1. MgIr3 intermetallic (Imm2): HSE06 hybrid DFT cell volume V 113.5 Å³, number of atoms in the cell 8